HSE06 hybrid DFT gives ZrPdSi (No. 62) a unit cell volume of 195.6 Å³ and a number of atoms in the cell of 12.
r²SCAN+U gives inverse spinel cobalt gallate (No. 74) a unit cell volume of 287.3 Å³ and a number of atoms in the cell of 28.
r2SCAN meta-GGA gives Sc4AuC2As (No. 187) a unit cell volume of 132.6 Å³ and a number of formula units Z of 1.
HSE06 hybrid DFT gives Zn2Ni11O13 (No. 71) a unit cell volume of 478.4 Å³ and a number of atoms in the cell of 52.
DFT (PBEsol) gives La3CoGe3 (C2/m) a unit cell volume of 644.3 Å³ and a number of formula units Z of 4.
r2SCAN meta-GGA predicts that TaNbC (No. 2) has a unit cell volume of 83.77 Å³, a number of atoms in the cell of 6 and a volume per atom of 13.96 Å³.
r2SCAN meta-GGA gives PbLa2S3F2 (No. 129) a unit cell volume (16 atoms) of 336.8 Å³.
r²SCAN+U gives VO (Cmcm) a unit cell volume (Z = 8) of 160.2 Å³.
r2SCAN meta-GGA predicts that PrGeBO5 (No. 144) has a unit cell volume of 861.8 Å³ and a number of formula units Z of 9.
DFT (PBEsol) gives CsIrS2 (No. 160) a unit cell volume (hexagonal axes, Z = 3) of 262.0 Å³.
r2SCAN meta-GGA gives Pb4PtIr3O14 (No. 53) a unit cell volume (44 atoms) of 545.6 Å³.
r²SCAN+rVV10 gives Ag2PdO2 (No. 71) a unit cell volume (Z = 2) of 133.5 Å³.